| formula | symmetry | method | result |
|---|---|---|---|
| La4O4BrClI2 | I4mm, no. 107 | HSE06 | conventional cell volume 616.5 Å³; number of formula units Z 2; volume per atom 25.69 Å³ |
| Pt2Ni3Si4 | P3m1 | mBEEF | conventional cell volume 122.1 Å³; number of atoms in the cell 9 |